With r²SCAN+U, we obtain for Fe2O(CO3)2 (space group P321) a Pugh's ductility index (B/G) of 1.83, a P-wave velocity VP of 2.99 km s⁻¹, a transverse sound velocity of 1.68 km s⁻¹, a vm of 1.87 km s⁻¹, a Debye temperature (ΘD) of 213 K and a minimum lattice thermal conductivity of 0.52 W m⁻¹ K⁻¹.